Computed values

When the V-Au compound V5Au (space group Cmmm) is calculated with r2SCAN meta-GGA, the volume of the conventional unit cell (Z = 2) is 165.9 Å³ and the volume per atom is 13.83 Å³.

We ran r2SCAN meta-GGA on the Ba-Pd-In compound Ba3PdIn2 (space group C2/c) and found that its cell volume V (Z = 4) is 913.4 Å³.

When Li3Ni4SbO8 (space group C2/m) is calculated with r²SCAN+U, the cell volume (32 atoms) is 299.8 Å³ and the volume per atom is 9.370 Å³.

We ran r2SCAN meta-GGA on the Ca-Mg-In compound CaMgIn3 (space group I-4m2) and found that its unit cell volume (10 atoms) is 267.0 Å³.

When the yttrium indium selenide Y4InSe3 (space group I4/mmm) is calculated with MS0, the cell volume (Z = 2) is 408.6 Å³.

When the mercury tin selenide HgSnSe (space group P3m1) is calculated with HSE06 hybrid DFT, the cell volume V is 89.70 Å³ and the number of formula units Z is 1.

When the aluminum chromium oxide Al5Cr3O12 (space group P321) is calculated with r²SCAN+U, the conventional cell volume (40 atoms) is 357.6 Å³ and the volume per atom is 8.940 Å³.

When the Pd-Cu compound Pd2Cu7 (space group P-31m) is calculated with MACE-MPA-0 (machine-learned potential), the cell volume (9 atoms) is 116.1 Å³.

We ran r²SCAN+rVV10 on Sn3(BF4)F5 (space group P21/c) and found that its unit cell volume (Z = 4) is 783.1 Å³.

When SrReO2N (space group Pmma) is calculated with r2SCAN meta-GGA, the volume of the unit cell is 123.1 Å³ and the number of atoms in the cell is 10.

We ran DFT (PBE) on WN (space group Fm-3m) and found that its unit cell volume (8 atoms) is 82.77 Å³ and its volume per atom is 10.35 Å³.

When the Ti-Nb compound Ti2Nb5 (space group C2/m) is calculated with PET-OMAD-S (machine-learned potential), the volume of the unit cell is 240.3 Å³ and the number of formula units Z is 2.

We ran r2SCAN meta-GGA on hcp Ag (space group P63/mmc) and found that its unit cell volume is 34.65 Å³ and its number of atoms in the cell is 2.

When Bi2IBr (space group C2/m) is calculated with r²SCAN+D3, the unit cell volume is 599.8 Å³ and the number of formula units Z is 4.

When the La-Mg-Zn-Al compound La4MgZn2Al (space group R-3m) is calculated with r2SCAN meta-GGA, the unit cell volume (hexagonal axes) is 673.4 Å³, the number of formula units Z is 3 and the volume per atom is 28.06 Å³.

We ran DFT (PBE) on the indium gallium aluminum nitride In2Ga3AlN6 (space group P3m1) and found that its cell volume V (12 atoms) is 155.5 Å³ and its volume per atom is 12.95 Å³.